Simulation summary

When Li2InGaS3Se (P1) is calculated with r2SCAN+D3(BJ)-ATM (remark: doubtful: it includes the strain energy of another functional's geometry), the mixing energy relative to Li2In2S3Se and Li2Ga2S3Se in the C2 structure is 1.490 meV per atom.